## triclinic Ag3Zn2Al2 (No. 2)
r2SCAN meta-GGA results
C24: 19.0 GPa
C25: 0.2 GPa
C26: -1.6 GPa
C34: -7.3 GPa
C35: 0.6 GPa
C36: -0.9 GPa

## rhombohedral Zr3VS8 (No. 166)
r²SCAN+rVV10 results
C11: 135 GPa
C12: 29.5 GPa
C13: 10.5 GPa
C33: 34.6 GPa
C44: 4.0 GPa
C14: 1.0 GPa

## monoclinic AlNbO4 (No. 13)
r2SCAN meta-GGA results
C11: 365 GPa
C12: 171 GPa
C13: 176 GPa
C22: 340 GPa
C23: 116 GPa
C33: 405 GPa

## orthorhombic AgMnO2 (No. 63)
r²SCAN+U results
C44: 7.5 GPa
C55: 14.9 GPa
C66: 45.0 GPa

## monoclinic CuCd2InSe4 (No. 8)
r²SCAN+rVV10 results
C46: -0.8 GPa

## monoclinic Ni2B (No. 12)
r2SCAN meta-GGA results
C11: 360 GPa
C12: 240 GPa
C13: 175 GPa
C22: 325 GPa
C23: 213 GPa
C33: 365 GPa

## triclinic C34H28Cl4Cu2N2O8 (No. 2)
r²SCAN+rVV10 results
C45: 0.0 GPa
C46: 0.0 GPa
C56: -0.9 GPa

## monoclinic KPr(SeO4)2 (No. 14)
r2SCAN meta-GGA results
C11: 48.1 GPa
C12: 24.0 GPa
C13: 28.3 GPa
C22: 98.2 GPa
C23: 21.3 GPa
C33: 96.9 GPa